Formula & Symmetry & System & Functional & Seebeck coefficient at 900 K (doping 1e+18 per cm³) [μV/K] & Seebeck coefficient at 900 K (doping 1e+19 per cm³) [μV/K] & Seebeck coefficient at 900 K (doping 1e+20 per cm³) [μV/K] \\
\hline
B2O6Sr3 & R-3c, #167 & CB electrons & HSE06+SOC & -542 & -345 & -162 \\